First-principles data

[perturbation theory (r2SCAN)] rhombohedral In2S3 (space group R3m, #160), temperature: 300, bands: hse06, carriers: electrons, doping: 19: high-frequency dielectric constant used as input to AMSET = 5.9